We ran MS2 on ScAlN2 (P3m1) and found that its unit cell volume (4 atoms) is 49.53 Å³.
We ran r2SCAN meta-GGA on YZrGe2 (P2_1/m, monoclinic) and found that its unit cell volume is 165.2 Å³ and its number of atoms in the cell is 8.
We ran r2SCAN+U+rVV10 on RbNa2MnI6 (P1, triclinic) and found that its unit cell volume (Z = 1) is 389.4 Å³.
When Cs2AuSbBr6 (P4/mmm) is calculated with DFT (PBEsol), the unit cell volume is 342.8 Å³ and the number of atoms in the cell is 10.
When MnFeIr4Ga2 (P4/mmm, tetragonal) is calculated with r2SCAN meta-GGA, the unit cell volume is 110.2 Å³ and the number of atoms in the cell is 8.
When CoRhSi4 (I4_1/amd, tetragonal) is calculated with r2SCAN meta-GGA, the unit cell volume is 327.4 Å³, the number of atoms in the cell is 24 and the volume per atom is 13.64 Å³.
We ran HSE06 hybrid DFT on TaCo2Al5 (I4/mmm, tetragonal) and found that its unit cell volume (Z = 2) is 214.8 Å³ and its volume per atom is 13.43 Å³.
We ran TM on güggenite (MgCu2O3) and found that its unit cell volume (Z = 2) is 117.9 Å³.
When SrFe4O7 (C2/c, monoclinic) is calculated with r2SCAN+U, the unit cell volume (48 atoms) is 713.8 Å³.
We ran PBEsol+D3 on In2AsSb (P3m1) and found that its unit cell volume (4 atoms) is 125.1 Å³.
When Y2HfN3 (I4/mmm, tetragonal) is calculated with DFT (PBEsol), the unit cell volume is 158.2 Å³ and the number of formula units Z is 2.
When CdPb3STe3 (Pmm2, orthorhombic) is calculated with DFT (PBE), the unit cell volume (Z = 1) is 338.3 Å³ and the volume per atom is 42.28 Å³.
When L12 TiZn3 is calculated with DFT (PBEsol), the unit cell volume (4 atoms) is 57.13 Å³.
We ran DFT (PBEsol) on TaZrC2 (Pmmn, orthorhombic) and found that its unit cell volume is 93.97 Å³, its number of formula units Z is 2 and its volume per atom is 11.75 Å³.
We ran r2SCAN meta-GGA on B2 MnNi (Pm-3m, cubic) and found that its unit cell volume (2 atoms) is 24.92 Å³.
When SmNi2As2 (P4/nmm) is calculated with r2SCAN meta-GGA, the unit cell volume (Z = 2) is 162.1 Å³.